Simulation summary

TbFe2Zn20 in Fd-3m was studied in r2SCAN, where its μ_Tb (excl. 4f moments) equals -0.16 Bohr magnetons and its μ_Fe (excl. 4f moments) equals 1.90 Bohr magnetons.